crystal & symmetry & system & theory & remark & result \\
\hline
SrBr2 & P4/n & at a temperature of 300 K & r2SCAN+rVV10 & - & κL,a 0.63 W m⁻¹ K⁻¹; κ_lat (b axis) 0.63 W m⁻¹ K⁻¹; lattice thermal conductivity along the c axis 0.51 W m⁻¹ K⁻¹ \\
D022 Al3Nb & - & at a temperature of 300 K & r2SCAN & metallic, and in good metals electrons carry most of the heat; the lattice part leaves out scattering by electrons, so may be too high & phononic part of the thermal conductivity 34 W m⁻¹ K⁻¹; isotopically pure lattice thermal conductivity 34 W m⁻¹ K⁻¹; lattice thermal conductivity at a grain size of 100 nm 22 W m⁻¹ K⁻¹; lattice thermal diffusivity 15 mm²/s; ρc_v 2.28 MJ/(m³ K); heat-capacity-weighted relative anharmonic linewidth (% of phonon frequency) 0.50 \\
TbCl2F & C2/c & at 600 K & r2SCAN & - & phononic part of the thermal conductivity 1.3 W m⁻¹ K⁻¹; isotopically pure lattice thermal conductivity 1.3 W m⁻¹ K⁻¹; lattice thermal conductivity at a grain size of 100 nm 1.2 W m⁻¹ K⁻¹; lattice thermal diffusivity 0.66 mm²/s; ρc_v 1.96 MJ/(m³ K); heat-capacity-weighted relative anharmonic linewidth (% of phonon frequency) 6.5 \\
GeSi2S6 & C2/c & at 600 K & r2SCAN & - & κL,a 1.7 W m⁻¹ K⁻¹; κ_lat (b axis) 1.5 W m⁻¹ K⁻¹; lattice thermal conductivity along the c axis 1.3 W m⁻¹ K⁻¹ \\
Ag3VTe4 & P-43m & at 300 K & r2SCAN+rVV10 & - & phononic part of the thermal conductivity 1.8 W m⁻¹ K⁻¹; isotopically pure lattice thermal conductivity 1.8 W m⁻¹ K⁻¹; lattice thermal conductivity at a grain size of 100 nm 1.1 W m⁻¹ K⁻¹; lattice thermal diffusivity 1.4 mm²/s; ρc_v 1.27 MJ/(m³ K); heat-capacity-weighted relative anharmonic linewidth (% of phonon frequency) 2.3 \\
CuTeSeCl & P2_1/c & at a temperature of 300 K & r2SCAN+rVV10 & - & κL,a 1.8 W m⁻¹ K⁻¹; κ_lat (b axis) 1.4 W m⁻¹ K⁻¹; lattice thermal conductivity along the c axis 1.0 W m⁻¹ K⁻¹ \\
PtSi3P2 & P1 & at a temperature of 300 K & r2SCAN & - & κL,a 27 W m⁻¹ K⁻¹; κ_lat (b axis) 30 W m⁻¹ K⁻¹; lattice thermal conductivity along the c axis 28 W m⁻¹ K⁻¹ \\
ScY2LaSe6 & R3 & at a temperature of 600 K & r2SCAN+rVV10 & - & phononic part of the thermal conductivity 0.95 W m⁻¹ K⁻¹; isotopically pure lattice thermal conductivity 0.95 W m⁻¹ K⁻¹; lattice thermal conductivity at a grain size of 100 nm 0.78 W m⁻¹ K⁻¹; lattice thermal diffusivity 0.66 mm²/s; ρc_v 1.44 MJ/(m³ K); heat-capacity-weighted relative anharmonic linewidth (% of phonon frequency) 5.5 \\